r²SCAN gives Rh₂TaZn in I4/mmm a bulk modulus B0 of 238 GPa.
r²SCAN+U gives Ba₈Co₈O₂₃ in P6₃/mmc (remark: the magnetic order is undecided) a maximum local moment m_max of 2.88 Bohr magnetons and a saturation magnetic polarisation Js of 0.31 T.
r²SCAN+rVV10 gives GeTe₂ in I4̄2d a shear modulus of 9.6 GPa and a Young's modulus of 24.1 GPa.
r²SCAN gives NaMgVO4 in Cmcm a magnetic moment per atom of 0.00 μB/atom.
r²SCAN gives Ni4B3 in Pnma a bulk modulus B0 of 277 GPa.
PET-MAD-S 1.6 (machine-learned potential) predicts that CSi₂ in Imm2 has a mean atomic volume of 12.8 Å3/atom.
the Bethe-Salpeter equation (on r²SCAN's bands) predicts that AuCs₂HO in P2₁/m has a total oscillator strength f_tot of the first bright exciton of 1.94 per nm³, a singlet–triplet exchange splitting of the lowest exciton of 663.0 meV, an oscillator strength f of the lowest-energy bright exciton, maximized over light polarization of 5.8 per nm³, a S1 exciton binding energy (BSE) of 0.776 eV and a splitting between the lowest singlet and the lowest bright exciton of 0.000 meV.
r²SCAN gives AuLaSn in P6₃mc a mass per unit volume of 9.10 g/cm³, a cohesive energy per atom of 4.48 eV atom⁻¹ and a density of states at the Fermi energy of 0.069 per eV per atom.
r²SCAN+rVV10 gives AgCuNa₄Sb₂ in C2/m a mh* along the heaviest direction of 1.22 m₀, a splitting between the top two valence bands at the VBM of 0.50 eV, a smallest splitting between the lowest and next conduction bands near the conduction band minimum of 0.09 eV, a minimum VB1–VB2 splitting over states near the VBM of 0.19 eV, a larger of the average electron and hole effective masses of 0.56 m₀ and an electron–hole directional contrast of 10.2.
r²SCAN+D3(BJ) predicts that Ir2GeSi in Fm-3m (remark: doubtful) has a Drude ħω_p (rms average over x, y and z) of 7.401 eV and a direction-averaged resistivity scaling figure of merit (ρ0λ) of 8.227 10⁻¹⁶ Ω m².
an optimally tuned hybrid (PBE-based) gives BrScSe in Pmmn a tuned short-range Fock exchange fraction α of 32.7 % and a spread of the WF selected for tuning of 2.42 Å².
HSE gives CKNO in Ima2 a calculated smallest direct band-gap energy Eg,dir of 6.61 eV.